Calculations on SnSiGeO₆ [P1, No. 1] with rigid-ion Morse (force field) yield a cell volume V (Z = 1) of 145.9 Å³.

With PET-OMAD-S+D3(BJ) (machine-learned potential), we obtain for ZrCl₄ [I-42m, No. 121] a unit cell volume (Z = 2) of 288.9 Å³.

With r²SCAN, we obtain for BBr₃ [P6₃/m, No. 176] a unit cell volume of 235.0 Å³ and a number of atoms in the cell of 8.

Calculations on IrPt [Pm-3m, No. 221] with MACE-MPA-0 (machine-learned potential) yield a unit cell volume (2 atoms) of 31.28 Å³.

With SevenNet-l3i5 (machine-learned potential), we obtain for Ba₄GeTeIBr [P2/m, No. 10] a volume of the conventional unit cell of 348.4 Å³ and a number of formula units Z of 1.

Calculations on CsLiAg2Br4 [I222] with mBEEF yield a volume of the conventional unit cell of 562.6 Å³ and a number of formula units Z of 2.

Calculations on BaLaIr₄Ge₄ [P4/mmm, No. 123] with r²SCAN yield a conventional cell volume of 198.9 Å³ and a number of atoms in the cell of 10.

With PET-MAD-S 1.6 (machine-learned potential), we obtain for Ta₃Au₂ [I4/mmm, No. 139] a unit-cell volume of 175.5 Å³, a number of formula units Z of 2 and a volume per atom of 17.55 Å³.

Calculations on Ce3Pd3Bi4 [I-43d] with RPBE yield a volume of the conventional unit cell of 1050 Å³ and a number of atoms in the cell of 40.

Calculations on EuGaCl₃ [Cmcm, No. 63] with r2SCAN+rVV10 yield a unit cell volume of 538.6 Å³ and a number of formula units Z of 4.

With r2SCAN+rVV10, we obtain for CsCuTeS3 [P213] a volume of the unit cell (Z = 4) of 747.8 Å³.

With r²SCAN, we obtain for Li₂In₃Sn₃ [Imm2, No. 44] a volume of the conventional unit cell (Z = 2) of 443.4 Å³.